AgBSe2 (space group Cc), P = 4 GPa; PET-MAD-S 1.6 (machine-learned potential); lowest optical phonon at the zone centre (negative if imaginary) 33.90 cm⁻¹
hexagonal yttrium(III) oxide (space group P-3m1); GGA-PBEsol; lowest optical phonon at the zone centre (negative if imaginary) 139.8 cm⁻¹; mean electronic relative permittivity 4.502; long-wavelength refractive index (mean over directions) 2.122; birefringence (extraordinary less ordinary index) -0.043 [experiment: Y2O3 (7-coordinated Y): refractive index 1.97 (at 589 nm, mean over crystal directions if anisotropic); Y2O3 (Ia-3): electronic permittivity 3.64]
ZnIn4P4S (space group R3m); GGA-PBEsol; lowest optical phonon at the zone centre (negative if imaginary) 37.53 cm⁻¹; mean lattice thermal conductivity at 300 K 11.32 W/(m K); lattice thermal conductivity across the c axis at 300 K 11.31 W/(m K); mean lattice thermal conductivity at 300 K with a single isotope of each element 11.41 W/(m K)
NbLa2KO6 (space group C2/m), -2% (001) biaxial strain; r²SCAN; lowest optical phonon at the zone centre (negative if imaginary) 99.43 cm⁻¹
Zn2HgCd3Te6 (space group P3m1); HISS+SOC; lowest optical phonon at the zone centre (negative if imaginary) 19.90 cm⁻¹
PbV (space group P213); HSE; lowest optical phonon at the zone centre (negative if imaginary) 42.85 cm⁻¹
InTa3 (space group P4/mmm), +2.4% (100) biaxial strain; r²SCAN; lowest optical phonon at the zone centre (negative if imaginary) 100.7 cm⁻¹
CaSr5O6 (space group C2/m); GGA-PBEsol; lowest optical phonon at the zone centre (negative if imaginary) 110.5 cm⁻¹
B11 AgTi (space group P4/nmm), under +3.6% shear between [100] and [001]; EAM (force field); lowest optical phonon at the zone centre (negative if imaginary) 80.86 cm⁻¹
Al4Ag (space group I4/mmm); GGA-PBEsol; lowest optical phonon at the zone centre (negative if imaginary) 67.12 cm⁻¹
PTe (space group I4/mmm); PET-OMat-S (machine-learned potential); lowest optical phonon at the zone centre (negative if imaginary) 80.64 cm⁻¹
ZnLiGe (space group F-43m); rev-vdW-DF2; lowest optical phonon at the zone centre (negative if imaginary) 101.8 cm⁻¹
CdAu6Mn (space group C2/m); MACE-MPA-0 (machine-learned potential); lowest optical phonon at the zone centre (negative if imaginary) 45.23 cm⁻¹
TiNiPd2 (space group P4/mmm), at 6 GPa; EAM (force field); lowest optical phonon at the zone centre (negative if imaginary) 131.6 cm⁻¹
fluorite-type platinum dialuminide (space group Fm-3m), under uniaxial strain of +2.4% in the [111] direction; HSE; lowest optical phonon at the zone centre (negative if imaginary) 222.4 cm⁻¹
A15 vanadium-gallium, +1.5% (001) biaxial strain; GGA-PBEsol; lowest optical phonon at the zone centre (negative if imaginary) 44.57 cm⁻¹